{"compound": "Ga2GeTe4", "space_group": "No. 82", "method": "HSE", "calculated band gap [eV]": 0.60}
{"compound": "NaScH2P2O8", "space_group": "No. 9", "method": "HSE", "calculated band gap [eV]": 7.11}
{"compound": "IrKS2", "space_group": "No. 164", "method": "GW (G0W0 from HSE06)", "calculated band gap [eV]": 2.57}
{"compound": "MnRhCl6", "space_group": "C2", "system": "sheet, 2 layers", "method": "r²SCAN", "calculated band gap [eV]": 0.31}